* Fe8Al2Si(51-1) slab [C2/m, #12], top layer Fe8Al2Si, then Fe8Al2Si: DFT (r2SCAN) direction-averaged surface stress (tensile positive) 1.9 N/m
* LaIr3B2(0001) slab [P6/mmm, #191], top layer a half layer of Ir, then LaB2: DFT (r2SCAN) direction-averaged surface stress (tensile positive) -1.5 N/m
* Ti6ON2(2-1-11) slab [P-31m, #162], top layer 3 Ti, then ON2: DFT (r2SCAN) direction-averaged surface stress (tensile positive) 2.0 N/m
* Zr6CuAs2(10-10) slab [P-62m, #189], top layer Zr, then As, Zr and Zr2Cu: DFT (r2SCAN) direction-averaged surface stress (tensile positive) 0.2 N/m
* Sc4SeS2 [R-3m], (0001) surface, ending in Sc over S: DFT (r2SCAN) direction-averaged surface stress (tensile positive) 0.6 N/m
* CuGa3P2Se2(114) slab [P-4m2, #115], top layer CuGa3P2Se2, then CuGa3P2Se2: DFT (r2SCAN) direction-averaged surface stress (tensile positive) 0.6 N/m
* alpha-ZnP2(103) slab [P43212, #96], top layer P, then Zn: DFT (r2SCAN) direction-averaged surface stress (tensile positive) 0.0 N/m
* Y4CS2 [Cmmm], (110) surface, ending in half a plane of S over 2 Y: DFT (r2SCAN) direction-averaged surface stress (tensile positive) 0.3 N/m